Computed values

Task: estimate the rev-vdW-DF2 result for rhombohedral Bi2Se3 [R-3m].
Answer: volume of the unit cell (hexagonal axes, 15 atoms) 436.5 Å³ and volume per atom 29.10 Å³

Q: What does vdW-DF3-opt1 give for Ti3Mo2 [I4/mmm]?
A: The volume of the unit cell is 157.6 Å³ and the number of formula units Z is 2.

Q: What does r²SCAN+rVV10 give for GaBeAsTe [P3m1]?
A: The volume of the unit cell is 90.04 Å³ and the number of atoms in the cell is 4.

Task: estimate the DFT (r2SCAN) result for LaAgHgGa2 intermetallic [F222].
Answer: volume of the unit cell (20 atoms) 434.2 Å³

Task: estimate the DFT (r2SCAN) result for the indium aluminum arsenide In2AlAs3 [I-4m2].
Answer: volume of the unit cell 317.5 Å³ and number of atoms in the cell 12

Q: What does PET-OMat-S (machine-learned potential) give for the hafnium tin oxide Hf3SnO8 [Amm2]?
A: The volume of the unit cell is 275.2 Å³ and the number of atoms in the cell is 24.

Q: What does r²SCAN0 give for Si7C [I-42m]?
A: The volume of the unit cell (Z = 2) is 270.4 Å³ and the volume per atom is 16.90 Å³.

Task: estimate the hybrid DFT (HSE06) result for BaHfB2O6 [R-3].
Answer: volume of the unit cell (hexagonal axes) 393.6 Å³, number of atoms in the cell 30 and volume per atom 13.12 Å³